{"compound": "KNiGa2(PO4)3·2H2O", "space_group": "C2/c, monoclinic", "system": "evaluated at temperature T = 300 K", "method": "r²SCAN+U", "phonon thermal conductivity [W/mK]": 1.5, "monoisotopic lattice thermal conductivity [W/mK]": 1.5, "constant-volume heat capacity [MJ/(m³ K)]": 2.24}